Compound, Space group, System, Functional, Result
Mn3CoAl4, P4/mmm, -, MACE-MPA-0 (machine-learned potential), shear modulus (Hill average) 83.56 GPa; Young's modulus (Hill average) 209.5 GPa; elastic constant C11 254.3 GPa; elastic constant C12 68.98 GPa; elastic constant C13 115.5 GPa; elastic constant C33 173.4 GPa
PdSi3, #64, -, r2SCAN meta-GGA, calculated band gap 0.00 eV
Nb6Cr5Al, #71, -, r2SCAN meta-GGA, elastic constant (C11) 240 GPa; elastic constant (C22) 267 GPa; elastic constant (C33) 241 GPa
BiCu2AlSe4, #121, -, r2SCAN+rVV10 and r2SCAN, elastic constant (C11) 83.1 GPa; elastic constant (C12) 64.3 GPa; elastic constant (C13) 55.1 GPa; elastic constant (C33) 73.1 GPa; elastic constant (C44) 3.0 GPa; elastic constant (C66) 5.6 GPa
NiSbF, Pmmn, "(021) surface, ending in NiSb over 2 F", r2SCAN meta-GGA, tensile surface stress averaged over directions -2.0 N/m
P4SO6, P21/c, -, r2SCAN+D3(BJ), lattice constant a 8.195 Å; lattice constant b 9.099 Å; lattice constant c 9.460 Å; density 2.372 g/cm³; mean distance to the nearest neighbour 1.648 Å; β of the conventional cell 90.11 °
SnCdSeTe, Pmn21, on the lattice of SnGeSeTe, r2SCAN+rVV10, lowest optical phonon at the zone centre (negative if imaginary) 22.54 cm⁻¹
Pd3Co5, #25, -, DFT (PBEsol), density 10.50 g/cm³; mean distance to the nearest neighbour 2.485 Å; lattice constant a 2.604 Å; lattice constant b 8.314 Å; lattice constant c 4.485 Å; mean distance from the Pd site to its 12 nearest neighbours 2.600 Å